* SrGeN₂ (I4̄2d): r²SCAN electronic band gap at the r2SCAN level without SOC 3.23 eV
* CuGaI4 (I-4): r²SCAN electronic band gap at the r2SCAN level without SOC 1.91 eV
* YAgCl4 (P2/m): r²SCAN electronic band gap at the r2SCAN level without SOC 3.00 eV
* C₁₄H₁₅NO₄ (P1̄): r²SCAN electronic band gap at the r2SCAN level without SOC 2.27 eV
* C₃₄H₃₂N₄O₈Zn₂ (P1̄): r²SCAN electronic band gap at the r2SCAN level without SOC 3.16 eV
* TaSn₂Tl₃S₆ (C2/m): r²SCAN electronic band gap at the r2SCAN level without SOC 0.65 eV
* Al₂Cu₂Te₃Se (C2): r²SCAN electronic band gap at the r2SCAN level without SOC 1.45 eV
* ScYBr₃ (C2/m): r²SCAN electronic band gap at the r2SCAN level without SOC 0.75 eV
* Cs₂Ga₃As₅O₁₈ (C2/c): r²SCAN electronic band gap at the r2SCAN level without SOC 3.52 eV
* SrAl₂O₇B₂ (R3̄c): r²SCAN electronic band gap at the r2SCAN level without SOC 5.31 eV
* Al₂CaBa₂Sb₄ (C2/m): r²SCAN electronic band gap at the r2SCAN level without SOC 0.16 eV
* Mg₄Li₁₀O₉ (P4₂/nmc): r²SCAN electronic band gap at the r2SCAN level without SOC 4.67 eV